Computed values

compound & symmetry & method & result \\
\hline
AuYO2 & P6_3/mmc & r2SCAN & net magnetic moment μ 0.0 Bohr magnetons per atom \\
Al3AuHf4 & Pmm2 & r2SCAN & G 71.5 GPa; E 182 GPa; Poisson coefficient 0.27; ρ 10.8 g/cm^3; bulk modulus −V(∂P/∂V) 130 GPa; elastic anisotropy (universal index) 0.51 \\
CaMg2VF8 & Cmmm & r²SCAN+U & F_vib(50 K) 54 meV per atom; F_vib(100 K) 53 meV per atom; F_vib(200 K) 43 meV per atom; F_vib(298 K) 24 meV per atom; F_vib(600 K) -70 meV per atom; F_vib(1000 K) -253 meV per atom \\
Ga2MnNb3C2 & P3m1 & r2SCAN & optical reflectivity R at 450 nm 49 %; optical reflectivity R at 550 nm 49 %; optical reflectivity R at 633 nm 50 %; optical reflectivity R at 650 nm 50 % \\